Simulation summary

Formula	Symmetry	Functional	ε_1 at 633 nm	Imaginary relative permittivity (2nk) at 633 nm
Fe2NiPt	Pmmm	DFT-r2SCAN	-0.81	31
ScHf2Ni4Ge2Si2	Immm	DFT-r2SCAN	6.8	20
ScPt3Zn2	P-3m1	DFT-r2SCAN	-8.6	11
Zr2Pt9Al	P4/mmm	DFT-r2SCAN	14	34
Sr2AuAl7	P-4m2	DFT-r2SCAN	2.8	29
Ir3Zn2Ga	Cmmm	DFT-r2SCAN	1.6	9.2
Ni2RuGa3	P4/mmm	DFT-r2SCAN	-2.3	15
Ni7Sn2GeAs2	I4/mmm	DFT-r2SCAN	-9.5	24
Sc3Zn4Ga4	Immm	DFT-r2SCAN	1.2	20
Er3Os	Pnma	DFT-r2SCAN	3.8	21
La4PtAsS2	P2/m	r²SCAN+rVV10	3.5	3.7
Sr2FeSnO6	P4/mmm	r²SCAN+U	4.6	2.9
Ti6GaSn	Pm-3	DFT-r2SCAN	0.73	25
SrAgInSn2	I-4m2	DFT-r2SCAN	8.5	30
ZnGaAl5	P4/mmm	DFT-r2SCAN	-36	35
TiZn3Ga3	R-3m	DFT-r2SCAN	5.0	26
TiFeCuGa	F-43m	DFT-r2SCAN	5.6	15
YZr2Zn2	Cmcm	DFT-r2SCAN	2.7	23
Ca3N4	C2/m	DFT-r2SCAN	-2.6	2.1
CeCo4B	P6/mmm	DFT-r2SCAN	-2.7	27
Co2NiAl	I-4m2	DFT-r2SCAN	-2.8	17
LaPt2GaSi	P4/nmm	DFT-r2SCAN	-2.9	13
BaTe5	Cmmm	r²SCAN+rVV10	-19	25
Sc8Te4Se3S	R-3m	DFT-r2SCAN	-0.45	8.8